Calculated properties

crystal, space group, theory, remark, result
MgZn2O3, "Cmc21, No. 36", PET-OMat-S (machine-learned potential), -, cell volume (Z = 4) 296.3 Å³; volume per atom 12.35 Å³
Ta10Ge3Si3, "Fmm2, No. 42", LAK, -, cell volume 1065 Å³; number of formula units Z 4; volume per atom 16.65 Å³
SrBe2(PO4)2, "R3, No. 146", DFT-r2SCAN, -, "cell volume (hexagonal axes, Z = 3) 499.2 Å³"
In2Te3, "C2/m, No. 12", r2SCAN+rVV10, -, cell volume 709.6 Å³; number of formula units Z 4
ScHf3Fe8, R3m, DFT-r2SCAN, -, "cell volume (hexagonal axes, Z = 3) 521.6 Å³"
Au7Ag, "Pmmm, No. 47", DFT-PBE, -, cell volume (8 atoms) 142.7 Å³
tr6-CaSi2, -, DFT-PBEsol, -, "cell volume (hexagonal axes, Z = 6) 383.8 Å³"
NbCrMnAl5, "I4mm, No. 107", DFT-r2SCAN, -, cell volume (Z = 2) 235.5 Å³
RbPd4Se2, "Cmmm, No. 65", DFT-r2SCAN, -, cell volume 300.3 Å³; number of atoms in the cell 14
Ti5C4O2, C2/m, DFT-r2SCAN, -, cell volume (Z = 2) 235.4 Å³
MgBrAt, C2/m, r2SCAN+D4+SOC, -, cell volume 395.7 Å³; number of formula units Z 4; volume per atom 32.98 Å³
Fe2P-type Mn2P, "P-62m, No. 189", DFT-r2SCAN, -, cell volume (9 atoms) 112.0 Å³
In3N2P, "P3m1, No. 156", DFT-r2SCAN, -, cell volume 222.7 Å³; number of atoms in the cell 12
AlN, Fm-3m, MACE-MPA-0 (machine-learned potential), -, cell volume (Z = 4) 66.25 Å³
CoPtNi2Si4, "I4mm, No. 107", DFT-r2SCAN, -, cell volume (Z = 2) 192.0 Å³
LiV2F6, P-31c, r2SCAN+U, -, cell volume (Z = 2) 197.5 Å³; volume per atom 10.97 Å³
HgTe, P63/mmc, DFT-r2SCAN, doubtful: it relaxed to a cell whose proportions differ from the given one's by over 8%, cell volume (4 atoms) 146.2 Å³; volume per atom 36.54 Å³
AlTe, Fm-3m, rev-vdW-DF2, -, cell volume 200.4 Å³; number of formula units Z 4
CdZn3Te2S2, Amm2, rev-vdW-DF2, -, cell volume 414.7 Å³; number of formula units Z 2
LiIrGa2, Fm-3m, DFT-PBEsol, -, cell volume (16 atoms) 217.7 Å³; volume per atom 13.61 Å³
LiMgAlH6, "P-421m, No. 113", DFT-r2SCAN, -, cell volume (Z = 2) 162.7 Å³
AuSnSb, F-43m, DFT-HSE06, -, cell volume (Z = 4) 312.1 Å³; volume per atom 26.01 Å³
CsZr2N3, "I4/mmm, No. 139", DFT-r2SCAN, -, cell volume (Z = 2) 198.4 Å³
SrV2PdSe8, "P-3, No. 147", vdW-DF-cx, -, cell volume (12 atoms) 295.0 Å³